Calculated properties

perovskite potassium trifluoromagnesate (Pm-3m) | r2SCAN | one-dimensional rms displacement of K atoms at 0 K 0.056 angstrom | one-dimensional rms displacement of Mg atoms at 0 K 0.048 angstrom | one-dimensional rms displacement of F atoms at 0 K 0.063 angstrom
Ga2Cs2Sb2O7 (P-3m1) | r2SCAN | V_zz at the Cs nucleus 4.08 ×10²¹ V/m² | asymmetry parameter η of the Cs EFG tensor 0.00 | magnitude of C_Q(Cs) 0.338 MHz | highest-frequency Cs NQR line 0.072 MHz | V_zz at the Ga nucleus -1.98 ×10²¹ V/m² | asymmetry parameter η of the Ga EFG tensor 0.00
NiGdRbO3 (Cmcm) | r²SCAN+U | average Rb Bader charge 0.85 e | average Gd Bader charge 2.09 e | average Ni Bader charge 1.11 e | average O Bader charge -1.35 e
MnCo2Zn2 (R-3m) | r2SCAN | reflectance (λ = 450 nm) 52 % | reflectance (λ = 550 nm) 49 % | reflectance (λ = 633 nm) 47 % | reflectance (λ = 650 nm) 47 %
LaCuSiN (P4/nmm) | r2SCAN | ω_p 4.35 eV | rms band velocity at the Fermi level 7.21 ×10⁵ m/s | electrical resistivity times electron MFP 20.6 ×10⁻¹⁶ Ω m² | ω_p,min 2.33 eV | maximum plasma energy ħω_p 5.07 eV | best-axis ρλ 16.2 ×10⁻¹⁶ Ω m²
SnAg2BaTeS3 (P1) | r²SCAN+rVV10 and r²SCAN | position of the strongest Raman peak 329 cm⁻¹ | area fraction of the most intense Raman line in per cent 33 | scattering efficiency per unit path length and solid angle of the strongest Raman peak 4700 ×10⁻⁹ per cm per sr | Raman scattering efficiency integrated over the whole spectrum 14000 ×10⁻⁹ per cm per sr | orientationally averaged clamped-ion permittivity 6.88
ZrCrSe3 (R-3) | r2SCAN | C15 4.1 GPa
C10H9ClN2O6 (P-1) | r²SCAN+rVV10 | N 2p orbital occupancy per atom 1.8 | centroid of the occupied N 2p PDOS (E_VBM = 0) -7.35 eV | Cl 3p orbital occupancy per atom 5.0 | centroid of the occupied Cl 3p PDOS (E_VBM = 0) -2.76 eV
In2Fe4O9 (R-3c) | r²SCAN+U | stabilization energy of the most stable spin configuration found, collinear or not, relative to the trial's own configuration 3.8 meV per magnetic atom | frozen-geometry noncollinear (NCL) energy gain 4.8 meV per magnetic atom | ∠(S_i, S_j) for the closest spins that are neither parallel nor antiparallel 132 ° | noncollinear (NCL) energy gain ΔE vs. the lowest collinear (CL) state 3.8 meV per magnetic atom | energy lowering from the most stable planar or collinear to a non-coplanar spin structure 0.0 meV per magnetic atom | ΔE = E(FM) − E(lowest order, noncollinear included) 201 meV per magnetic atom
AlRuCrZr (F-43m) | r2SCAN | energy above the convex hull 13 meV/atom | cohesive energy (E_coh) 5.31 eV atom⁻¹ | mass per unit volume 7.16 g/cm^3
InRhMg3 (Cmcm) | r2SCAN | average Mg Bader charge 1.47 e | average Rh Bader charge -3.32 e | average In Bader charge -1.09 e
Sc2SeS2 (Immm), (103)-oriented surface, terminated by S over Sc2Se, from the bulk band edges | HSE06 | CBM depth below vacuum 3.98 eV
CaV2O4 (I41/a) | r2SCAN | formation energy per atom -2.80 eV atom⁻¹
Fe2PdTe4 (C2/m), spins 90° spiral | PBEsol | net magnetization 0.00 μ_B/atom
I41/amd ZrSiO4(110) on P42/mnm MgF2(100), fit 2 | r²SCAN+rVV10 | ideal work of separation 1.96 J m-2 | shortest film–substrate distance 2.01 angstrom | dipole-induced potential shift at the interface 0.330 eV
Y2GeNbN5 (Cmc2_1) | r2SCAN | electron effective mass for density of states calculations 0.60 mₑ | effective density of states in the conduction band at 300 K 1.2e+19 per cm³ | energy separation to the next conduction band 0.83 eV | hole effective mass 0.89 mₑ | m*_DOS,h 0.94 mₑ | VB effective density of states at 300 K 2.3e+19 per cm³